DFT-r2SCAN gives rhombohedral AgNi6S8 (space group R-3, No. 148) a magnetisation of 0.12 T and a spin polarisation at Fermi level of 32 %. DFT-r2SCAN predicts that tetragonal Nb4MnAlSi2 (space group I4/mcm, No. 140) has a density of 6.76 g/cm³, an energy above competing phases of 89 meV/atom, a cohesive energy of 5.74 eV/atom and a states at Fermi level of 0.45 per eV per atom. DFT-r2SCAN predicts that tetragonal YMg2Ge (space group P4/mmm, No. 123) has a mean Bader basin volume (Y) of 18.3 Å³, a mean Bader basin volume (Mg) of 14.5 Å³ and a mean Bader basin volume (Ge) of 39.5 Å³. DFT-PBEsol predicts that orthorhombic ordered PbSe0.5S1.5 (space group Pmc2_1, No. 26) has an energy relative to the Fmm2 order of -2.727 meV/atom.